First-principles data

formula & space group & system & functional & remark & result & measured \\
\hline
triclinic FeAg3F8 & P1, triclinic & (1 1 0)-oriented surface, top layer 2 F, then F and F & DFT (r2SCAN) & - & WF 8.25 eV & - \\
cubic Rh7Y & Fm-3m, cubic & - & DFT (r2SCAN) & - & reflectivity at 450 nm 70 %; reflectivity at 550 nm 76 %; reflectivity at 633 nm 79 %; reflectivity at 650 nm 79 % & - \\
monoclinic V6MgO15 & Cm, monoclinic & (1 0 0)-oriented surface, top layer O, then O, V and O & DFT (r2SCAN) & - & average surface energy 0.63 J/m2; mean tensile surface stress averaged over in-plane directions 1.7 N/m & - \\
orthorhombic GeS & - & - & r2SCAN+rVV10 & - & germanium phonon band centre 136 cm⁻¹; sulfur phonon band centre 230 cm⁻¹ & - \\
Ru4RhPt & P-6m2 & - & MS2 & - & calculated band gap Eg 0.00 eV & - \\
Ti2Fe2CuSb2 & R3m & - & DFT (r2SCAN) & - & compression modulus 112 GPa & - \\
orthorhombic CrInZnSe4 & Imma, orthorhombic & - & DFT (r2SCAN) & - & average on-site plus induced spin moment μs per Cr 3 μ_B & - \\
tetragonal InPd2Pt & P4/mmm, tetragonal & - & DFT (r2SCAN) & - & min. optical phonon freq. at Γ (imag. as negative) 107.7 cm⁻¹ & - \\
cubic Pd & Fm-3m, cubic & -1.6% uniaxial strain along [111] & DFT (PBEsol) & - & ρph(300 K) in the ab plane 7.941 μΩ·cm; phonon-induced electrical resistivity in the c direction at room temperature 7.322 μΩ·cm; electron-phonon coupling parameter 0.333; average distance an electron travels between collisions at room temperature 7.781 nm & unstrained Pd (Fm-3m): resistivity 10.8 μΩ cm (bulk value); unstrained Pd (fcc, Fm-3m): resistivity 10.8 μΩ cm (273 K) \\
cubic ordered Zr0.5Hf0.5Ru & Fm-3m, cubic & on the lattice of ZrNbRu2 & optB88-vdW & - & DOS within ~0.2 eV of EF 0.246 states/eV per atom; mean magnitude of the group velocity on the Fermi surface 4.711 10⁵ m/s & - \\
tetragonal PtAc2BaO5 & P4/mbm, tetragonal & - & DFT (r2SCAN) & - & mh* (ab plane) 4.8 mₑ; hole effective mass along [001] 1.5 mₑ & - \\
tetragonal ordered ZnTe0.5Se0.5 & P-4m2, tetragonal & (1 0 0)-oriented surface & DFT (r2SCAN) & - & surface formation energy 0.34 J/m2 & - \\
bilayer BaSb2F12 & - & - & r2SCAN+rVV10 & this method failed a lab check: normal stiffness & normal stiffness 55.6 GPa/nm & - \\
tetragonal IrRhYSi2 & I-4m2, tetragonal & - & DFT (r2SCAN) & - & calculated band gap Eg 0.00 eV & - \\
triclinic WLaSrBaO6 & P-1, triclinic & - & r2SCAN+U & - & pressure derivative of the band gap -5.7 meV/GPa; calculated change in band gap per unit volumetric strain 0.73 eV; normalized volume derivative of the magnetic moment, (V/M)(dM/dV) 0.43; bulk modulus B 129 GPa & - \\
calcite-type AlBO3 & - & at 300 K & DFT (r2SCAN) & - & median mean free path of heat-carrying phonons 37 nm; thermal-conductivity-weighted median phonon group velocity 5.8 km/s; median relaxation time τ of the heat carriers 6.5 ps & - \\
tetragonal Bi2OS2 & P4/nmm, tetragonal & Bi-site Ho (Ho(Bi)), site 2c at 0.25 0.25 0.09, in the growth that favours it most & r2SCAN+rVV10 with HSE06 band edges & - & defect formation enthalpy with the Fermi energy at midgap 0.47 eV & - \\
TiHf2NbC4 & Pmm2 & - & r2SCAN+SOC & - & enthalpy of formation -1.00 eV per atom & - \\
monoclinic ScI2Cl & C2/m, monoclinic & - & r2SCAN+rVV10 & - & conduction-band mass along the layers 2.9 mₑ; electron density-of-states effective mass 6.2 mₑ; effective conduction band density of states (300 K) 3.9e+20 cm⁻³; energy of the next conduction band above the lowest one 0.00 eV; effective hole mass 0.92 mₑ; in-plane hole effective mass 1.0 mₑ & - \\
monoclinic Os2Y2Ge2B & C2/m, monoclinic & - & DFT (r2SCAN) & - & CIELAB lightness L* 70; CIE a* -2; CIELAB b* -4; metric chroma C*ab 4 & - \\
triclinic PuLi2NaBr8 & P-1, triclinic & - & r2SCAN+rVV10 & - & energy separation to the next valence band of the same spin 0.00 eV & - \\
triclinic C36H28Fe3N10S2 & P-1, triclinic & - & r2SCAN+rVV10 & - & main component Vzz of the EFG tensor at S 21.1 ×10²¹ V/m²; asymmetry parameter η of the S EFG tensor 0.09; size of the S NMR quadrupolar coupling CQ 35.5 MHz; maximum sulfur nuclear quadrupole resonance (NQR) frequency 17.8 MHz & - \\
tetragonal PtCaGeSi2 & I4mm, tetragonal & on the lattice of CaNiGeSi2 & PET-OMat-S (machine-learned potential) & - & min. optical phonon freq. at Γ (imag. as negative) 101.2 cm⁻¹ & - \\
trigonal CdMg2O3 & P-3m1, trigonal & H interstitial defect (H(i)) & r2SCAN with HSE06 band edges & - & ε(0/+) − Ev 3.62 eV; Ec − ε(0/+) 0.03 eV & - \\